DFT results

When PtCuAgS2 [P21/c] is calculated with r²SCAN+rVV10, the total magnetic moment per formula unit is 0.00 μB.
We ran r2SCAN on ZrNi2Ge [Pnma] and found that its magnetic moment is 0.00 μB/formula unit.
We ran r2SCAN on CeAu2In [Fm-3m] (remark: the magnetic order is undecided) and found that its total magnetic moment per formula unit is 0.00 μB.
We ran r2SCAN on DyHf4O2N4 [Cmcm] (remark: 4f moments left out) and found that its magnetic moment is 0.00 μB per formula unit.
When ZnIrZr2 [P21/m] is calculated with r2SCAN, the total spin moment is 0.00 μB/formula unit.
When VBO4 [C2221] is calculated with r2SCAN, the total magnetic moment is 0.00 μB per formula unit.
When CuNiF6 [R-3] is calculated with PBEsol, the net magnetic moment is 1.00 μB/formula unit.
We ran r²SCAN+U on CrRbCs2OF5 [Fmm2] and found that its total magnetic moment per formula unit is 2.0 μB.
We ran r²SCAN+U on Fe2Ge3O8 [C2/m] and found that its total spin moment per formula unit is 0.00 μB.
We ran r2SCAN on Cr2CoSe4 [C2/m] and found that its total magnetic moment per formula unit is 0.00 μB.
We ran HSE06 on Cu32Ba16O31Se [Imm2] and found that its total magnetic moment per formula unit is 0.00 μB.
We ran HSEsol on Zn16Cd15HgSe32 [I-4m2] and found that its net moment per formula unit is 0.00 μB.
When InCuTi [Cmcm] is calculated with r2SCAN (remark: the magnetic order is undecided), the magnetic moment per formula unit is 0.00 μB.
We ran r2SCAN on gadolinium borate [R-3c] and found that its total magnetic moment per formula unit is 0.00 μB.
We ran r2SCAN on In2Y2La2KN3 [R-3m] (remark: the magnetic order is undecided) and found that its total spin moment is 0.97 μB per formula unit.
We ran PBEsol on Pt3FeMn2 [Pmmm] (remark: not the ground state; doubtful) and found that its total spin moment per formula unit is 11.31 μB.
When PdTa3 [P4/nmm] is calculated with r2SCAN, the net magnetic moment is 0.00 μB per formula unit.
We ran MS2 on L12 Pt3Cr [Pm-3m] and found that its magnetic moment is 2.70 μB per formula unit.
When ruthenium(VIII) oxide [R3c] is calculated with r²SCAN+rVV10, the magnetic moment is 0.00 μB/formula unit.
We ran PBEsol on ScTiCo2 [Cmmm] (remark: doubtful: two programs disagree under PBEsol; another spin order may be lower) and found that its total spin moment per formula unit is 0.89 μB.
When Co5Si [P4/mmm] is calculated with rVV10, the magnetic moment is 6.11 μB/formula unit.
We ran PBEsol on Mo3Mg2Li2O8 [Cm] and found that its magnetic moment per formula unit is 0.00 μB.
We ran r²SCAN+rVV10 on PdNi8 [I4/mmm] and found that its total spin moment is 6.43 μB/formula unit.
We ran r2SCAN on Fe2Na2OSe2 [I4/mmm] (remark: other calculations of this phase find no net moment) and found that its total spin moment is 8.00 μB/formula unit.